DFT results

HSE06 predicts that a Ge-site vacancy (V$_{\mathrm{Ge}}$) in rhombohedral SnGe$_{7}$Te$_{8}$ in R3m (crystallographic site 3a located at 0, 0, 0.5) has an acceptor ionization energy (−1/0) of 0.00 eV, an E$_{c}$ − ε(−1/0) of 0.56 eV, an ε(−2/−1) − E$_{v}$ of 0.00 eV and an E$_{c}$ − ε(−2/−1) of 0.56 eV.
r²SCAN gives triclinic La$_{2}$GeO$_{4}$(CO$_{3}$) in P-1 an avg. Bader vol. (La) of 18.1 Å³, an avg. Bader vol. (Ge) of 8.1 Å³, an avg. Bader vol. (C) of 2.9 Å³ and an avg. Bader vol. (O) of 14.3 Å³.
HSE06 predicts that Mn$_{2}$SiS$_{4}$ olivine has a κ-weighted median phonon MFP (HSE06, BTE, 300 K) of 32.1 nm, a four-phonon scattering fraction for heat-carrying phonons at 300 K (BTE, HSE06) of 7.8 % and a proportion of κ$_{lat}$ remaining with grain-boundary scattering in 50 nm grains at 300 K (HSE06 hybrid functional) of 59.6 %.
r2SCAN shifted to the HSE06 gap predicts that triclinic Hf$_{2}$ON$_{2}$ in P1 has a direct optical absorption onset E$_{onset}$ at 1 μm⁻¹ of 3.77 eV, a calculated E$_{onset}$ − E$_{g}$ of 0.59 eV, a direct optical absorption onset E$_{onset}$ at 10 μm⁻¹ of 4.28 eV, an absorption coefficient at 589 nm from direct transitions of 0.00 per μm and a limiting efficiency of a 0.5-micrometre-thick solar cell based on the direct absorption spectrum of 0.7 %.
GGA-PBEsol gives cubic Rb$_{3}$NbSe$_{4}$ in I-43m a lowest zone-center optical phonon frequency (negative if imaginary) of 37.97 cm-1, a mean electronic dielectric constant ε$_{∞}$ of 4.387, a mean long-wavelength refractive index of 2.095 and a birefringence Δn (n$_{e}$ − n$_{o}$) of 0.000.
r²SCAN gives AlMnSr$_2$S$_5$ in #1 an elastic constant C$_{44}$ of 26.0 GPa, an elastic constant C$_{55}$ of 35.7 GPa, an elastic constant C$_{66}$ of 29.9 GPa, an elastic constant C$_{14}$ of 0.0 GPa, an elastic constant C$_{15}$ of 1.8 GPa and an elastic constant C$_{16}$ of 0.0 GPa.
r2SCAN+rVV10 predicts that monoclinic Cs$_{3}$Sr$_{2}$PaS$_{6}$ in C2/m has a convex hull distance ΔE$_{hull}$ of 0.0 meV atom⁻¹, a cohesive energy of the solid of 4.64 eV/atom, a density ρ of 4.39 g/cm^3 and a formation energy E$_{f}$ calculated with spin–orbit coupling (SOC) of -2.019 eV/atom.
PET-MAD-S 1.6 (machine-learned potential) gives monoclinic Mg$_{2}$TlAl$_{2}$ in P2/m a bulk modulus K of 46 GPa.
OFR2 predicts that zinc-blende CdS in F-43m has a calculated band gap of 1.18 eV. Measurements on it find a band gap of 2.42 eV (sphalerite, 298 K).
r2SCAN+rVV10 with dielectric-dependent hybrid r2SCAN band edges predicts that a tetragonal AlGaAs$_{2}$(112) [zincblende (110)]/tetragonal InGaAs$_{2}$(100) [zincblende (110)] junction, fit 4 (remark: not checked against measurements) has a valence band offset E$_{v}$(AlGaAs$_{2}$) − E$_{v}$(InGaAs$_{2}$) of -0.50 eV and a conduction band offset E$_{c}$(AlGaAs$_{2}$) − E$_{c}$(InGaAs$_{2}$) of 0.77 eV.
r2SCAN+rVV10 gives Te-Sb-As glass (35 at.% Sb and 17 at.% As, balance Te) (remark: a learned potential made the glass) a density ρ of 5.801 g/cm^3, an elastic modulus (E) of 23.112 GPa, an average coordination number of 2.707, an avg. bond length of 2.818 Å and a formation energy E$_{f}$ of 0.045 eV/atom.
GGA-PBEsol gives tetragonal TaMnNi$_{2}$ in I4/mmm a near-Fermi-level density of states (DOS, window half-width ≈ 0.2 eV) of 0.711 states/eV per atom, a mean carrier speed at the Fermi energy of 3.380 10⁵ m/s, a spin polarization ratio near the Fermi energy of -29.27 %, a max. atomic spin moment m$_{s}$ of 2.025 μ_B, a MCA energy (positive for easy-axis anisotropy) of -0.646 meV atom⁻¹ and a MCA energy density (+ easy axis, − easy plane) of -8.478 MJ/m³.
r²SCAN predicts that orthorhombic Sc$_{4}$IrAl$_{3}$ in Pmmm has a cell volume per atom of 18.4 Å3/atom.
r2SCAN+U gives rhombohedral Cu$_{2}$Co$_{3}$O$_{5}$ in R3m a shear modulus μ of 63 GPa and an elastic modulus (E) of 169 GPa.
r²SCAN predicts that monoclinic MnGa$_{2}$AlS$_{6}$ in C2/c (absolute temperature 300 K) has a 50% thermal conductivity accumulation frequency at 100 nm grain size of 56 cm-1 and a 90% thermal conductivity accumulation frequency at 100 nm grain size of 141 cm-1.
HSE06 gives Mo on the Zr site (Mo$_{\mathrm{Zr}}$) in monoclinic ZrMo$_{2}$O$_{8}$ in C2/m an ε(+1/+2) − E$_{v}$ of 2.43 eV, an E$_{c}$ − ε(+1/+2) of 2.00 eV, an ε(0/+1) − E$_{v}$ of 2.92 eV, a donor ionization energy (0/+1) of 1.51 eV, an acceptor ionization energy (−1/0) of 3.35 eV and an E$_{c}$ − ε(−1/0) of 1.08 eV.
r²SCAN gives hexagonal ZrPdIn in P-62m a calculated band gap of 0.00 eV.
r²SCAN gives hexagonal Nb$_{2}$Co$_{12}$P$_{7}$ in P-6 an avg. Bader vol. (Nb) of 13.1 Å³, an avg. Bader vol. (Co) of 9.8 Å³ and an avg. Bader vol. (P) of 13.0 Å³.
r²SCAN gives BaBeF4 in Pnma a m$_{h}$* (∥ b) of 8.7 m0, a hole mass parallel to the c-axis of 22 m0 and a hole effective mass along the a axis of 40 m0.
rev-vdW-DF2 gives tetragonal Ti$_{2}$Ir in I4/mmm a lowest zone-center optical phonon frequency (negative if imaginary) of 173.4 cm-1.
r2SCAN, without spin-orbit coupling, over all directions predicts that Rb-microcline (RbAlSi$_{3}$O$_{8}$) has a CBM effective mass of 0.50 m0.
r2SCAN+rVV10 predicts that orthorhombic BaAgScTe$_{2}$Se in Cmcm has a ΔH$_{f}$ of -1.46 eV/atom.
r2SCAN+SOC predicts that ScTaCoRu in P4mm has a Sc orbital magnetic moment (spin quantization axis along c) of -0.001 μ_B, a Co orbital magnetic moment (spin quantization axis along c) of 0.065 μ_B and a Ru orbital magnetic moment (spin quantization axis along c) of -0.005 μ_B.
r2SCAN+rVV10 predicts that triclinic C$_{30}$H$_{18}$N$_{6}$ in P-1 has a valence-band separation E$_{v1}$ − E$_{v2}$ of 0.12 eV.
r²SCAN predicts that ScMn6AlGe5 in P-6m2 has a ρλ figure of merit along the worst transport axis of 59.5 ×10⁻¹⁶ Ω m².
GGA-PBEsol gives Sr2Sn in Fm-3m (remark: without LO-TO splitting) a highest-frequency Γ mode without LO–TO splitting of 112 cm-1.
PET-OMAD-S+D3(BJ) (machine-learned potential) predicts that monoclinic NaTlCaS$_{2}$ in C2/m has a lowest zone-center optical phonon frequency (negative if imaginary) of 38.67 cm-1.
r²SCAN predicts that CaLuAgS3 in C2/m has a conduction-band density-of-states effective mass of 0.48 m0, an effective DOS N$_{c}$ (T = 300 K) of 8.3e+18 cm⁻³, an energy separation to the next conduction band of 0.82 eV, a hole effective mass m$_{h}$* of 0.60 m0, an effective hole mass for density of states calculations of 1.1 m0 and a VB effective density of states at 300 K of 3e+19 cm⁻³.
r2SCAN+rVV10 predicts that Cs2LiPuI6 in C2/m (remark: without LO-TO splitting) has a highest-frequency Γ mode without LO–TO splitting of 269 cm-1.
HSE06 gives monoclinic SiTe in C2 a high-frequency relative permittivity of 8.92, a RI of 2.99, a birefringence δ of 0.505, a below-gap reflectance of 0.248 and a clamped-ion polarisability of 10.7 Å³ per formula unit.
r2SCAN+U gives cubic BeCoCr$_{4}$O$_{8}$ in F-43m a shear modulus μ of 91 GPa and an elastic modulus (E) of 236 GPa.
r2SCAN+rVV10 predicts that SiO$_{2}$(101) [P4$_{1}$2$_{1}$2]/rhombohedral NiTiO$_{3}$(0001) has a work of separation per unit area of 1.91 J/m², a d$_{min}$ (film–substrate) of 1.65 Å and an interface dipole potential step ΔV of 3.54 eV.